{"formula": "CoSn2P2O10", "sg": "P21/c", "xc": "PBE+U", "conventional cell volume [Å³]": 382.2, "number of atoms in the cell": 30}
{"formula": "Ce3(PO4)4", "sg": "P-1", "xc": "r2SCAN+U", "conventional cell volume [Å³]": 571.8, "number of atoms in the cell": 46}
{"formula": "MgCdS2 (magnesium cadmium sulfide)", "sg": "P4/mmm", "xc": "revPBE+D3(BJ)", "conventional cell volume [Å³]": 74.41, "number of formula units Z": 1}
{"formula": "Mg-Co-Ga compound MgCoGa", "sg": "I4mm", "xc": "DFT-LDA", "conventional cell volume [Å³]": 82.19, "number of formula units Z": 2}
{"formula": "Cu2SiO3", "sg": "Amm2", "xc": "r²SCAN", "conventional cell volume [Å³]": 441.1, "number of atoms in the cell": 24}
{"formula": "MnTcO3", "sg": "R32", "xc": "r2SCAN+U", "conventional cell volume (hexagonal axes, Z = 6) [Å³]": 337.5}
{"formula": "In2B5N4As3", "sg": "Cm", "xc": "GGA-PBEsol", "conventional cell volume (Z = 2) [Å³]": 353.7}
{"formula": "PdPtAsI", "sg": "P3m1", "xc": "GGA-PBE", "conventional cell volume [Å³]": 86.50, "number of formula units Z": 1}
{"formula": "CuPO2", "sg": "I-42d", "xc": "GGA-PBEsol", "conventional cell volume (Z = 4) [Å³]": 180.9, "volume per atom [Å³]": 11.31}
{"formula": "YNbSe4", "sg": "C2/c", "xc": "r²SCAN", "conventional cell volume [Å³]": 598.4, "number of atoms in the cell": 24}
{"formula": "CsZnAlTe3 (cesium zinc aluminum telluride)", "sg": "P2221", "xc": "HSE06+D3", "conventional cell volume (12 atoms) [Å³]": 387.7}
{"formula": "ordered ZnSe0.5Te0.5", "sg": "Cm", "xc": "GGA-PBEsol", "conventional cell volume [Å³]": 200.9, "number of atoms in the cell": 8}